[HSEsol] Ga1 Mg1 Ti1 Zn1 (Pmmm): unit cell volume = 62.76 Å³, number of formula units Z = 1
[PBEsol] La2Ti2O7 (Cmc21): unit cell volume = 547.1 Å³, number of atoms in the cell = 44
[r2SCAN] F6 Ir1 Rb2 (P-3m1): unit cell volume (Z = 1) = 146.2 Å³
[PET-OMAD-S (machine-learned potential)] Ag1 Ca5 (P4/mmm): unit cell volume (6 atoms) = 209.6 Å³, volume per atom = 34.94 Å³
[HSE06+D3(BJ)] SbSe2 (C2/m): unit cell volume (Z = 4) = 314.1 Å³, volume per atom = 26.17 Å³
[PBE] Hg3 S1 Se3 Zn1 (R3m): unit cell volume (hexagonal axes, 24 atoms) = 666.3 Å³
[PBEsol] Fe2 Ni1 Ti3 (P4/mmm): unit cell volume (6 atoms) = 75.84 Å³, volume per atom = 12.64 Å³
[PET-MAD-S 1.6 (machine-learned potential)] As1 Ga2 P2 Sb1 (Imm2): unit cell volume (12 atoms) = 291.2 Å³, volume per atom = 24.27 Å³
[r2SCAN] Ca4 In2 O1 (I41/amd): unit cell volume (28 atoms) = 668.4 Å³
[r2SCAN] Cu3 Ga4 Ge2 Ni8 Sn2 (R-3m): unit cell volume (hexagonal axes) = 763.2 Å³, number of atoms in the cell = 57, volume per atom = 13.39 Å³
[r2SCAN] Pt5Sn2 (P4/mmm): unit cell volume = 123.1 Å³, number of atoms in the cell = 7
[BEEF-vdW] Bi2 Ga1 In1 S2 (Cm): unit cell volume = 382.2 Å³, number of atoms in the cell = 12
[Stillinger-Weber (force field)] Hg8 S1 Se7 (P3m1): unit cell volume = 443.8 Å³, number of formula units Z = 1
[r2SCAN] freieslebenite (AgPbSbS3): unit cell volume (24 atoms) = 593.5 Å³
[OFR2] Ga1 Hf1 In1 Zr1 (P4mm): unit cell volume = 78.09 Å³, number of formula units Z = 1, volume per atom = 19.52 Å³
[SevenNet-l3i5 (machine-learned potential)] Li2 Nb1 O6 Ta1 (C2): unit cell volume = 253.5 Å³, number of formula units Z = 2, volume per atom = 12.68 Å³